First-principles data

[PBEsol on HSE06 bands with spin–orbit coupling] AlInN2 (space group Pmc21), holes: conductivity mass at 300 K (a) = 0.47 m_e, conductivity mass at 300 K (b) = 4.5 m_e, conductivity mass at 300 K (c) = 3.0 m_e